Computed values

* chalcopyrite silver gallium selenide: DFT-r2SCAN band edge's slope at 300 K (valence edge at a fixed lattice) -0.06 meV/K, band edge's zero point shift (valence edge at a fixed lattice) 18 meV, band edge's shift at 300 K (valence edge at a fixed lattice) -6 meV
* hexagonal Al₄SiC₄: DFT-r2SCAN band edge's slope at 300 K (valence edge at a fixed lattice) 0.17 meV/K, band edge's zero point shift (valence edge at a fixed lattice) 125 meV, band edge's shift at 300 K (valence edge at a fixed lattice) 152 meV
* rhombohedral GaAl₃O₆ (R3̄, No. 148): DFT-r2SCAN band edge's slope at 300 K (conduction edge at a fixed lattice) -0.25 meV/K, band edge's zero point shift (conduction edge at a fixed lattice) -263 meV, band edge's shift at 300 K (conduction edge at a fixed lattice) -297 meV
* 2H-CuGaO2 (P63/mmc): DFT-r2SCAN band edge's slope at 300 K (conduction edge at a fixed lattice) -0.29 meV/K, band edge's zero point shift (conduction edge at a fixed lattice) -98 meV, band edge's shift at 300 K (conduction edge at a fixed lattice) -154 meV
* monoclinic Ba₂Zn₂AsPO (Cm, No. 8): DFT-r2SCAN band edge's slope at 300 K (conduction edge at a fixed lattice) -0.04 meV/K, band edge's zero point shift (conduction edge at a fixed lattice) -33 meV, band edge's shift at 300 K (conduction edge at a fixed lattice) -39 meV
* rock-salt calcium oxide: DFT-r2SCAN band edge's slope at 300 K (valence edge at a fixed lattice) 0.22 meV/K, band edge's zero point shift (valence edge at a fixed lattice) 231 meV, band edge's shift at 300 K (valence edge at a fixed lattice) 256 meV
* alpha-triphosphorus pentanitride (C2/c, No. 15): DFT-r2SCAN band edge's slope at 300 K (conduction edge at a fixed lattice) -0.26 meV/K, band edge's zero point shift (conduction edge at a fixed lattice) -277 meV, band edge's shift at 300 K (conduction edge at a fixed lattice) -315 meV
* orthorhombic SrCaZnAs₂ (Cmc2₁, No. 36): DFT-r2SCAN band edge's slope at 300 K (valence edge at a fixed lattice) 0.05 meV/K, band edge's zero point shift (valence edge at a fixed lattice) 23 meV, band edge's shift at 300 K (valence edge at a fixed lattice) 33 meV
* xenotime-type scandium phosphate: DFT-r2SCAN band edge's slope at 300 K (valence edge at a fixed lattice) 0.30 meV/K, band edge's zero point shift (valence edge at a fixed lattice) 333 meV, band edge's shift at 300 K (valence edge at a fixed lattice) 373 meV
* HZO (HfZrO₄) (P4̄m2, No. 115): DFT-r2SCAN band edge's slope at 300 K (valence edge at a fixed lattice) 0.40 meV/K, band edge's zero point shift (valence edge at a fixed lattice) 254 meV, band edge's shift at 300 K (valence edge at a fixed lattice) 319 meV
* Zn2(PO4)(OH) (P-1): DFT-r2SCAN band edge's slope at 300 K (valence edge at a fixed lattice) 0.44 meV/K, band edge's zero point shift (valence edge at a fixed lattice) 349 meV, band edge's shift at 300 K (valence edge at a fixed lattice) 426 meV
* 4H-zinc sulfide (P6₃mc, No. 186): DFT-r2SCAN band edge's slope at 300 K (valence edge at a fixed lattice) 0.18 meV/K, band edge's zero point shift (valence edge at a fixed lattice) 53 meV, band edge's shift at 300 K (valence edge at a fixed lattice) 88 meV